| Crystal | Space group | Theory | Result |
|---|---|---|---|
| SrAl₂As₂ | P6₃/mmc, #194 | r2SCAN | unit-cell volume 247.8 Å³; number of formula units Z 2 |
| TlNpO₄ | P2₁/c, #14 | r2SCAN | unit-cell volume 406.1 Å³; number of atoms in the cell 24 |
| MgZr₂I₄Cl₂ | P3̄m1, #164 | r²SCAN+rVV10 | unit-cell volume (9 atoms) 252.7 Å³; volume per atom 28.08 Å³ |
| CoRuCuAl₂ | P4mm, #99 | PBEsol | unit-cell volume (Z = 2) 122.1 Å³ |
| HfSnS₃O | Cm, #8 | PBE | unit-cell volume 517.1 Å³; number of atoms in the cell 24 |
| Ga₁₉P₇Se₁₃ | Cm, #8 | r²SCAN+rVV10 | unit-cell volume 1792 Å³; number of formula units Z 2 |
| CsFe₂Se₃ | Cmcm, #63 | r²SCAN+rVV10 | unit-cell volume (Z = 4) 659.5 Å³ |
| LaSc₃O₆ | R3, #146 | PBEsol | unit-cell volume (hexagonal axes, Z = 3) 374.8 Å³ |
| Sc₇O₈ | Fm3̄m, #225 | r2SCAN | unit-cell volume (60 atoms) 687.0 Å³ |
| Ba₂FeNbO₆ | P4/mmm, #123 | CHGNet 0.3.0 (machine-learned potential) | unit-cell volume 140.2 Å³; number of formula units Z 1 |
| AgCuAlGaTe₄ | I4̄, #82 | PET-OMat-S+D3(BJ) (machine-learned potential) | unit-cell volume (16 atoms) 455.8 Å³ |
| Zr₃O | R3̄c, #167 | r2SCAN | unit-cell volume (hexagonal axes) 431.8 Å³; number of formula units Z 6; volume per atom 17.99 Å³ |
| Mn₂Fe₃Ni₃ | P4/mmm, #123 | r2SCAN | unit-cell volume (Z = 1) 96.16 Å³; volume per atom 12.02 Å³ |
| TaSnSSe3 | P3m1 | r²SCAN+D3(BJ)-ATM | unit-cell volume 142.2 Å³; number of formula units Z 1 |
| Y₃Ag₂AuMg₃ | Amm2, #38 | PET-OMAD-S (machine-learned potential) | unit-cell volume (18 atoms) 401.9 Å³; volume per atom 22.33 Å³ |
| Mg₃ZnN | Pm3̄m, #221 | r2SCAN | unit-cell volume 76.65 Å³; number of atoms in the cell 5 |
| SrCdBiH | P4/nmm, #129 | r2SCAN | unit-cell volume 194.5 Å³; number of formula units Z 2 |
| SrYAuSe3 | P21/m | PBEsol | unit-cell volume (Z = 2) 300.8 Å³ |
| NiCu₇In₄ | P3̄m1, #164 | PBEsol | unit-cell volume (Z = 1) 170.6 Å³; volume per atom 14.22 Å³ |
| Hf₂TaNiSi₄ | Pm, #6 | PBE | unit-cell volume 125.0 Å³; number of formula units Z 1 |
| Al₂AmSe₄ | Cccm, #66 | r²SCAN+rVV10 | unit-cell volume (Z = 4) 716.5 Å³ |
| Lu₂ScNbO₇ | Cmcm, #63 | PBEsol | unit-cell volume 529.9 Å³; number of atoms in the cell 44 |
| TlGaO₂(OH)₂ | Cm, #8 | r²SCAN+rVV10 | unit-cell volume 166.2 Å³; number of formula units Z 2 |
| CaCu₇P₈N₁₆ | I4̄, #82 | B3LYP | unit-cell volume (64 atoms) 659.8 Å³; volume per atom 10.31 Å³ |